At the GGA-PBEsol level, AgGdOSe in P4/nmm shows a unit-cell volume of 143.1 Å³ and a number of atoms in the cell of 8.
According to HSE, ScCa2O3 in Immm has a volume of the conventional unit cell of 151.3 Å³, a number of atoms in the cell of 12 and a volume per atom of 12.61 Å³.